Simulation summary

Formula & Symmetry & Functional & Remark & Result \\
\hline
Ru$_{4}$NbTi$_{3}$ & No. 47 & DFT-PBEsol & - & unit cell volume 115.8 Å³; number of formula units Z 1 \\
PbSi$_{5}$Ge$_{6}$ & No. 5 & SevenNet-l3i5 (machine-learned potential) & - & volume of the unit cell 560.2 Å³; number of formula units Z 2; volume per atom 23.34 Å³ \\
NiK$_{2}$Cl$_{5}$ & No. 107 & hybrid DFT (HSE06) & - & unit cell volume (16 atoms) 458.1 Å³ \\
AlB2As3 & P3m1 & PET-OMat-S (machine-learned potential) & - & unit cell volume (Z = 1) 101.8 Å³ \\
InHfN$_{2}$ & No. 123 & r2SCAN+SOC & - & unit-cell volume (Z = 1) 49.64 Å³; volume per atom 12.41 Å³ \\
Ag$_{5}$LaBa$_{2}$S$_{6}$ & No. 12 & DFT-PBEsol & - & cell volume 640.6 Å³; number of atoms in the cell 28 \\
GeC & No. 187 & PBEsol+D3(BJ) & - & unit cell volume (2 atoms) 21.39 Å³; volume per atom 10.69 Å³ \\
Sn$_{2}$VS$_{3}$Se$_{3}$ & No. 156 & PBE+D3(BJ) & - & cell volume (9 atoms) 197.9 Å³; volume per atom 21.99 Å³ \\
Dy$_{3}$S$_{3}$I$_{2}$Br & No. 12 & DFT-PBE & - & volume of the unit cell 1218 Å³; number of formula units Z 4; volume per atom 33.83 Å³ \\
Pb$_{3}$HgS$_{3}$Se & No. 160 & DFT (r2SCAN) & - & unit cell volume (hexagonal axes) 619.2 Å³; number of formula units Z 3 \\
LiPt$_{2}$ & No. 227 & DFT-PBEsol & - & volume of the conventional unit cell (24 atoms) 397.4 Å³ \\
α-IrLi$_{2}$O$_{3}$ & No. 12 & PBEsol, at 300 K with vibrations, on the crystal relaxed again in that & - & cell volume V (Z = 4) 217.9 Å³; volume per atom 9.080 Å³ \\
Ag$_{3}$Au$_{2}$ & No. 71 & EAM (force field) & - & unit cell volume (Z = 2) 167.8 Å³; volume per atom 16.78 Å³ \\
Pd$_{7}$Ge$_{4}$ & No. 44 & MACE-MPA-0 (machine-learned potential) & - & unit cell volume 349.7 Å³; number of formula units Z 2; volume per atom 15.90 Å³ \\
FeNaO$_{2}$ & No. 36 & r2SCAN+U & - & conventional cell volume (Z = 4) 203.8 Å³ \\
Ag$_{2}$PbGeO$_{4}$ & No. 23 & SevenNet-0 (machine-learned potential) & - & unit cell volume (Z = 2) 246.3 Å³ \\
PtAgO$_{2}$ & No. 10 & DFT (r2SCAN) & - & volume of the conventional unit cell 108.6 Å³; number of formula units Z 2 \\
CdHgTe$_{2}$ & No. 43 & Stillinger-Weber (force field) & - & unit cell volume 1083 Å³; number of formula units Z 8 \\
RuNiLaSrO$_{6}$ & No. 146 & r2SCAN+U & - & conventional cell volume (hexagonal axes, Z = 3) 363.9 Å³; volume per atom 12.13 Å³ \\
In$_{3}$CuSb$_{2}$Te$_{2}$ & No. 115 & PET-OMAD-S (machine-learned potential) & - & volume of the conventional unit cell (8 atoms) 257.0 Å³ \\
WSCl & No. 216 & rev-vdW-DF2 & - & volume of the unit cell (48 atoms) 913.4 Å³ \\
PtSb$_{4}$ & No. 68 & PET-OMat-S (machine-learned potential) & - & cell volume V 512.5 Å³; number of formula units Z 4; volume per atom 25.62 Å³ \\
ZnPt$_{3}$Pd$_{2}$ & No. 70 & DFT (r2SCAN) & - & conventional cell volume (Z = 8) 712.3 Å³ \\
Re$_{2}$SbO$_{6}$ & No. 15 & DFT (r2SCAN) & - & unit-cell volume 435.2 Å³; number of atoms in the cell 36; volume per atom 12.09 Å³ \\
ZnAg$_{2}$GeS$_{4}$ & No. 121 & MACE-MPA-0 (machine-learned potential) & - & unit-cell volume (Z = 2) 355.2 Å³ \\
CuAuTa & No. 187 & hybrid DFT (HSE06) & - & volume of the conventional unit cell (3 atoms) 46.29 Å³; volume per atom 15.43 Å³ \\
V$_{2}$ZrS & No. 63 & PET-OMat-S (machine-learned potential) & - & volume of the conventional unit cell 236.4 Å³; number of formula units Z 4 \\
SnS & No. 216 & DFT (LDA) & - & conventional cell volume (Z = 4) 254.2 Å³ \\
Co$_{4}$Li$_{3}$O$_{4}$F$_{3}$ & No. 139 & DFT-PBE & - & conventional cell volume 257.4 Å³; number of atoms in the cell 28; volume per atom 9.191 Å³ \\
ZnAuNb & No. 63 & MACE-MPA-0 (machine-learned potential) & doubtful: it relaxed to a cell whose proportions differ from the given one's by over 8% & unit-cell volume (Z = 4) 205.5 Å³; volume per atom 17.13 Å³ \\
Re$_{3}$Mo & No. 25 & DFT-PBEsol & - & unit cell volume (Z = 1) 59.14 Å³ \\
SnAlAg$_{6}$Mg$_{8}$ & No. 139 & hybrid DFT (HSE06) & - & volume of the conventional unit cell (32 atoms) 615.1 Å³ \\